Calculations on RbAlP in #12 with DFT-r2SCAN yield a conventional cell volume of 310.7 Å³ and a number of atoms in the cell of 12.

Calculations on ZnGa₂STe₃ in #1 with PET-OMat-S (machine-learned potential) yield a unit cell volume (7 atoms) of 204.1 Å³.

With r2SCAN+rVV10, we obtain for GaInAl₂O₆ in #164 a unit cell volume of 101.2 Å³ and a number of formula units Z of 1.

Calculations on K₅AgO₂S in #123 with r2SCAN+rVV10 yield a volume of the unit cell (9 atoms) of 243.3 Å³.

With DFT-r2SCAN, we obtain for Cs₃CaTc₂O₈ in #164 a unit cell volume of 280.6 Å³, a number of atoms in the cell of 14 and a volume per atom of 20.04 Å³.

With r2SCAN+rVV10, we obtain for Ir₄Ge₃As₂Se₃ in #1 a cell volume V of 213.7 Å³ and a number of formula units Z of 1.

With DFT-r2SCAN, we obtain for CuCr₂S₄ in #62 a unit-cell volume of 474.6 Å³ and a number of atoms in the cell of 28.

With DFT-r2SCAN, we obtain for CuHgPS₄ in #33 a unit cell volume (Z = 4) of 598.4 Å³.

With DFT-r2SCAN, we obtain for Zr2CS MAX phase in P63/mmc a volume of the unit cell (8 atoms) of 124.1 Å³ and a volume per atom of 15.51 Å³.

Calculations on Hf₃Zr₂S₃Se₇ in #156 with rVV10 yield a cell volume of 374.1 Å³ and a number of formula units Z of 1.

With DFT-r2SCAN, we obtain for LaCu5 in F-43m a unit-cell volume (Z = 4) of 364.3 Å³.

Calculations on KBiCo2O6 in P312 with DFT-r2SCAN yield a cell volume (Z = 1) of 149.1 Å³.

With MACE-MPA-0 (machine-learned potential), we obtain for AlTaO₄ in #109 a unit cell volume (24 atoms) of 255.0 Å³ and a volume per atom of 10.62 Å³.

Calculations on ordered In₀.₈Al₀.₂Sb in #82 with DFT-r2SCAN yield a unit cell volume of 678.6 Å³, a number of atoms in the cell of 20 and a volume per atom of 33.93 Å³.

With rVV10, we obtain for TlSnF₃ in #148 a unit cell volume (hexagonal axes) of 607.3 Å³, a number of formula units Z of 6 and a volume per atom of 20.24 Å³.

With DFT-HSE06, we obtain for K₁₆B₈O₂₁ in #1 a volume of the conventional unit cell (45 atoms) of 699.8 Å³ and a volume per atom of 15.55 Å³.